Calculated properties

compound & space group & functional & volume of the unit cell (hexagonal axes, Z = 3) [Å³] \\
\hline
Ni$_{3}$PdZn$_{4}$ & #166 & r²SCAN & 293.3 \\